crystal & space group & system & functional & heat-carrier mean free path (median) [nm] & median heat-carrier speed [km/s] & τ$_{median}$ of heat-conducting phonons [ps] \\
\hline
CsOPaS2 & P21/m & at 300 kelvin & r2SCAN+rVV10 & 9.5 & 1.5 & 6.3 \\
CoTi$_2$O$_2$(PO$_4$)$_2$ & P2$_1$/c & temp. 600 K & r2SCAN+U & 9.6 & 3.5 & 2.7 \\
BaSi(PO$_4$)$_2$ & C2/m & temp. 600 K & DFT-r2SCAN & 2.3 & 3.1 & 0.69 \\
Zn2SnGeP4 & I-4 & at 600 K & DFT-r2SCAN & 180 & 2.9 & 52 \\
B$_2$S$_2$O$_9$ & C2 & temp. 300 K & r2SCAN+rVV10 & 20 & 3.4 & 5.6 \\
Ca$_4$SnS$_5$ & I4 & temp. 300 K & DFT-r2SCAN & 12 & 2.7 & 5.0 \\
ordered Ga$_{0.5}$Al$_{0.5}$CrO$_3$ & R3 & temp. 300 K & r2SCAN+U & 99 & 4.7 & 17 \\
B2 TiCo & Pm-3m & at 600 K & DFT-r2SCAN & 21 & 2.7 & 7.8 \\
ZnBeGe2N4 & I-4 & at 600 K & DFT-r2SCAN & 62 & 4.1 & 14 \\
AlVMoO$_7$ & Pnma & temp. 600 K & DFT-r2SCAN & 2.5 & 3.1 & 0.74 \\
Sr2ZnAsN & P21/m & at 300 K & DFT-r2SCAN & 25 & 2.3 & 10 \\
CdSiAsP & Cc & temp. 300 K & DFT-r2SCAN & 390 & 2.6 & 130 \\
spinel CoCr2O4 & Fd-3m & at 600 K & r2SCAN+U & 78 & 4.0 & 16 \\
CaSiO$_3$-walstromite & - & temp. 600 K & DFT-r2SCAN & 8.0 & 3.3 & 2.1 \\
GdAlO$_3$ perovskite & Pnma & temp. 600 K & DFT-r2SCAN & 27 & 3.2 & 8.0 \\
HfVO4 & P2/c & at 300 K & r2SCAN+U & 38 & 3.4 & 11 \\
MgMnTeO$_6$ & P312 & temp. 600 K & r2SCAN+U & 19 & 3.6 & 4.5 \\
VSe$_5$ & Cmcm & temp. 600 K & r2SCAN+rVV10 & 11 & 1.9 & 5.1 \\
MgMn$_2$(BO$_3$)$_2$ & R$\bar{3}$ & temp. 600 K & r2SCAN+U & 6.5 & 4.0 & 1.4 \\
DyPS4 & I41/acd & at 300 kelvin & DFT-r2SCAN & 61 & 2.4 & 19 \\
Sr3Ga2O6 & I4/mmm & at 600 K & DFT-r2SCAN & 7.0 & 3.3 & 2.2 \\
Nb2Co2GaSb & I-42d & at 600 K & DFT-r2SCAN & 25 & 3.1 & 7.2 \\
BiInO$_3$ & R$\bar{3}$ & temp. 300 K & DFT-r2SCAN & 27 & 2.1 & 12 \\
CsGa$_3$ & I$\bar{4}$m2 & temp. 300 K & DFT-r2SCAN & 29 & 2.0 & 13 \\